Computed values

Compound	Symmetry	Functional	Result
Lu$_2$Pb$_4$O$_7$	Iba2	r2SCANh	unit cell volume 976.0 Å³; number of atoms in the cell 52
C$_4$H$_6$S$_2$	P2$_1$/c	rVV10	unit cell volume (Z = 4) 545.5 Å³
FeNaBr$_4$	P2$_1$2$_1$2$_1$	r2SCAN+U+rVV10	unit cell volume 719.0 Å³; number of atoms in the cell 24
Ti6ZnSb	Pm-3	DFT (PBEsol)	unit cell volume (8 atoms) 131.0 Å³
BaLaGa2O6	Fm-3m	hybrid DFT (HSE06)	unit cell volume 486.0 Å³; number of atoms in the cell 40; volume per atom 12.15 Å³
HgSn$_2$PbSe$_4$	Cmmm	DFT (r2SCAN)	unit cell volume (Z = 2) 429.2 Å³; volume per atom 26.83 Å³
Yb$_2$LaN$_3$	P4mm	DFT (r2SCAN)	unit cell volume 185.4 Å³; number of formula units Z 2
MgCoZn	P4122	DFT (r2SCAN)	unit cell volume (12 atoms) 174.2 Å³
CuTi$_3$	Pm$\bar{3}$n	DFT-LDA	unit cell volume 115.6 Å³; number of atoms in the cell 8; volume per atom 14.45 Å³
SrPdMg	P-6m2	SevenNet-l3i5 (machine-learned potential)	unit cell volume 82.08 Å³; number of formula units Z 1
Pb$_2$SSe	R$\bar{3}$m	PET-OMAD-S (machine-learned potential)	unit cell volume (hexagonal axes) 324.6 Å³; number of formula units Z 3; volume per atom 27.05 Å³
Ho$_2$PmCs$_3$S$_6$	C2/m	r2SCAN+rVV10	unit cell volume 694.3 Å³; number of atoms in the cell 24; volume per atom 28.93 Å³
BaGe	Cmcm	DFT (r2SCAN)	unit cell volume 264.8 Å³; number of formula units Z 4
Mo$_3$Cr$_3$Si$_2$	R$\bar{3}$	SevenNet-0 (machine-learned potential)	unit cell volume (hexagonal axes) 642.5 Å³; number of atoms in the cell 48
Hf$_4$CAs	I4$_1$md	DFT (PBEsol)	unit cell volume (Z = 4) 461.4 Å³; volume per atom 19.22 Å³
double perovskite strontium aluminum niobate	-	DFT (r2SCAN)	unit cell volume (40 atoms) 472.6 Å³; volume per atom 11.82 Å³
WTa$_2$Sc$_3$C$_6$	C2/m	DFT (r2SCAN)	unit cell volume 275.5 Å³; number of formula units Z 2
Fe$_5$Si	Cmmm	DFT (r2SCAN)	unit cell volume (12 atoms) 138.9 Å³
ordered La$_5$Mg$_{0.5}$Cd$_{0.5}$	I4/mmm	DFT-LDA	unit cell volume (24 atoms) 791.6 Å³
SnCN$_2$	R$\bar{3}$m	WC	unit cell volume (hexagonal axes) 194.5 Å³; number of formula units Z 3; volume per atom 16.21 Å³
fluorite-type SnO2	Fm-3m	r2SCAN+rVV10	unit cell volume (Z = 4) 130.0 Å³; volume per atom 10.84 Å³
Ge$_3$Si$_5$	P$\bar{4}$3m	DFT (PBEsol)	unit cell volume 167.3 Å³; number of formula units Z 1; volume per atom 20.92 Å³
CuGa2PSe2	I-4m2	DFT (r2SCAN)	unit cell volume (12 atoms) 255.4 Å³
CuNpS$_2$	P2$_1$/c	DFT-LDA	unit cell volume (Z = 4) 273.6 Å³